optB86b-vdW predicts that IrPtSn<sub>2</sub> [P-3m1, trigonal] has a cell volume V of 79.96 Å³, a number of formula units Z of 1 and a volume per atom of 19.99 Å³.
PBE+U gives RbK2Ni3F9 [P63/mmc] a conventional cell volume (Z = 2) of 425.7 Å³.
PBEsol+D3(BJ) gives Hg<sub>3</sub>GeO<sub>4</sub> [P1, triclinic] a unit cell volume of 131.5 Å³ and a number of formula units Z of 1.
r2SCAN+U gives Mg<sub>4</sub>NiO<sub>5</sub> [I4/m, tetragonal] a unit cell volume (Z = 2) of 185.0 Å³ and a volume per atom of 9.250 Å³.
r2SCAN+rVV10 gives Nb<sub>3</sub>SbTe<sub>3</sub> [P6<sub>3</sub>/m, hexagonal] a unit cell volume of 358.8 Å³ and a number of formula units Z of 2.
DFT (LDA) gives AlB2-type MgB2 [P6/mmm] a unit-cell volume of 28.06 Å³ and a number of formula units Z of 1.
hybrid DFT (HSE06) gives Mg<sub>2</sub>AlNbO<sub>6</sub> [Fm-3m, cubic] a unit cell volume of 428.3 Å³ and a number of formula units Z of 4.
DFT-PBEsol gives Rb<sub>2</sub>PdAsP [P2<sub>1</sub>/m, monoclinic] a unit cell volume of 289.0 Å³ and a number of formula units Z of 2.
r2SCAN+rVV10 gives Ag<sub>8</sub>MnIn<sub>7</sub>Te<sub>12</sub>Se<sub>3</sub>I [P1, triclinic] a unit-cell volume (Z = 1) of 1031 Å³ and a volume per atom of 32.21 Å³.
DFT (r2SCAN) gives Mg<sub>2</sub>Ti<sub>4</sub>C<sub>3</sub>O<sub>3</sub> [C2/m, monoclinic] a cell volume V (Z = 12) of 1417 Å³ and a volume per atom of 9.840 Å³.
BEEF-vdW predicts that ordered Ga<sub>0.4</sub>Al<sub>0.6</sub>P [C2, monoclinic] has a volume of the unit cell of 418.2 Å³ and a number of atoms in the cell of 20.
DFT-PBEsol predicts that FeB-type TiSi has a volume of the unit cell (Z = 4) of 116.0 Å³ and a volume per atom of 14.50 Å³.
DFT (r2SCAN) predicts that CuAl<sub>5</sub>Se<sub>8</sub> [F-43m, cubic] has a unit-cell volume (56 atoms) of 1172 Å³.
DFT (r2SCAN) gives CoPt<sub>2</sub>Pd<sub>2</sub> [I4/mmm, tetragonal] a unit cell volume (Z = 2) of 143.6 Å³.
r2SCAN+rVV10 predicts that SrCu [R-3m, rhombohedral] has a cell volume V (hexagonal axes) of 367.4 Å³, a number of formula units Z of 6 and a volume per atom of 30.62 Å³.
DFT-PBEsol predicts that Hf<sub>4</sub>WRu [P4/mmm, tetragonal] has a volume of the unit cell of 111.0 Å³, a number of formula units Z of 1 and a volume per atom of 18.50 Å³.
GFN1-xTB (tight binding) predicts that Ti<sub>4</sub>CN<sub>3</sub> [Pmmm, orthorhombic] has a volume of the unit cell (8 atoms) of 74.95 Å³.
hybrid DFT (HSE06) gives Nb<sub>2</sub>PdSe<sub>4</sub> [C2/m, monoclinic] a cell volume V of 278.0 Å³ and a number of atoms in the cell of 14.
PET-OMAD-S (machine-learned potential) predicts that GeSi4C [Imm2] has a unit cell volume of 203.0 Å³ and a number of atoms in the cell of 12.
DFT-PBEsol gives Nb<sub>2</sub>Mo<sub>3</sub>WCr<sub>2</sub>N<sub>4</sub> [I4mm, tetragonal] a unit cell volume of 278.8 Å³ and a number of formula units Z of 2.
RPBE predicts that Zn5S2Se2Te [R3m] has a unit cell volume (hexagonal axes, 30 atoms) of 751.7 Å³.
DFT-PBEsol predicts that ZnHOF [Cm, monoclinic] has a volume of the conventional unit cell of 80.00 Å³, a number of atoms in the cell of 8 and a volume per atom of 10.00 Å³.
PET-OMAD-S (machine-learned potential) predicts that BaMgPF [P4/nmm, tetragonal] has a volume of the conventional unit cell (Z = 2) of 173.7 Å³ and a volume per atom of 21.71 Å³.
DFT (r2SCAN) gives CoAsTe [P2<sub>1</sub>3, cubic] a cell volume (12 atoms) of 214.2 Å³ and a volume per atom of 17.85 Å³.
r2SCAN+U predicts that MgV3O4 [P4/mmm] has a volume of the unit cell (Z = 1) of 79.60 Å³.
PET-MAD-S 1.6 (machine-learned potential) predicts that Ag<sub>2</sub>Cu [P4/nmm, tetragonal] has a volume of the conventional unit cell of 92.40 Å³, a number of atoms in the cell of 6 and a volume per atom of 15.40 Å³.
DFT (LDA) gives Ag<sub>3</sub>Sn [Fm-3m, cubic] a cell volume V (16 atoms) of 283.4 Å³.
DFT (r2SCAN) gives TaV<sub>3</sub>Al<sub>12</sub> [P4<sub>2</sub>/mnm, tetragonal] a unit cell volume (64 atoms) of 945.3 Å³.
DFT (r2SCAN) gives Co6B [Cmcm] a unit cell volume (140 atoms) of 1410 Å³.
DFT-PBEsol predicts that CaGe [Cmcm, orthorhombic] has a unit cell volume of 192.0 Å³, a number of formula units Z of 4 and a volume per atom of 24.00 Å³.
DFT (r2SCAN) gives Lu3Ni4Ir2B3 [C2] a conventional cell volume of 326.2 Å³ and a number of formula units Z of 2.
AM05 gives Ba<sub>2</sub>Ca<sub>2</sub>SbTe<sub>2</sub>Cl [I4/mmm, tetragonal] a cell volume V (Z = 2) of 589.6 Å³ and a volume per atom of 36.85 Å³.